According to r²SCAN, VTaLi2Se4 (No. 187) has a hull distance of 45 meV atom⁻¹, an atomization energy per atom of 4.37 eV/atom, a density of states at the Fermi level of 0.16 per eV per atom, a bare Sommerfeld coefficient of 2.96 mJ/(mol K²), a density ρ of 6.49 g/cm^3 and a ΔEf with SOC of -1.129 eV/atom.

According to r²SCAN, rammelsbergite (nickel diarsenide) (NiAs2) (No. 58) has a hull distance of 0.0 meV atom⁻¹, an atomization energy per atom of 3.74 eV/atom, a density of states at the Fermi level of 0.39 per eV per atom, a bare Sommerfeld coefficient of 2.76 mJ/(mol K²) and a density ρ of 7.10 g/cm^3. In the lab, NiAs2 (Pnnm) shows a density of 7.1 g/cm³ (rammelsbergite, specific gravity of natural mineral, ±0.1).

According to r²SCAN, Ti3MoMn2 (P4/mmm) has a hull distance of 24 meV atom⁻¹, an atomization energy per atom of 4.45 eV/atom, a density of states at the Fermi level of 1.15 per eV per atom, a bare Sommerfeld coefficient of 16.20 mJ/(mol K²) and a density ρ of 6.27 g/cm^3.

At the r²SCAN level, CaRhPtGa2 (P4/nmm) shows a hull distance of 0.0 meV atom⁻¹, an atomization energy per atom of 4.67 eV/atom, a density of states at the Fermi level of 0.37 per eV per atom, a bare Sommerfeld coefficient of 4.35 mJ/(mol K²), a density ρ of 8.60 g/cm^3 and a ΔEf with SOC of -0.876 eV/atom.

According to r²SCAN, Cu4La3Ge2 (No. 12) has a hull distance of 37 meV atom⁻¹, an atomization energy per atom of 4.43 eV/atom, a density of states at the Fermi level of 0.33 per eV per atom, a bare Sommerfeld coefficient of 6.93 mJ/(mol K²) and a density ρ of 6.95 g/cm^3.

According to r²SCAN, BiPt7 (No. 225) has a hull distance of 70 meV atom⁻¹, an atomization energy per atom of 5.26 eV/atom, a density of states at the Fermi level of 1.20 per eV per atom, a bare Sommerfeld coefficient of 22.56 mJ/(mol K²), a density ρ of 19.97 g/cm^3 and a ΔEf with SOC of 0.061 eV/atom.

According to r²SCAN, BaSrPd3P3 (Immm) has a hull distance of 20 meV atom⁻¹, an atomization energy per atom of 4.27 eV/atom, a density of states at the Fermi level of 0.29 per eV per atom, a bare Sommerfeld coefficient of 5.44 mJ/(mol K²) and a density ρ of 6.63 g/cm^3.

At the r2SCAN+rVV10 level, In2MgBa2Sb4 (No. 12) shows a hull distance of 63 meV atom⁻¹, an atomization energy per atom of 3.25 eV/atom, a density of states at the Fermi level of 0.22 per eV per atom, a bare Sommerfeld coefficient of 4.68 mJ/(mol K²), a density ρ of 5.93 g/cm^3 and a ΔEf with SOC of -0.721 eV/atom.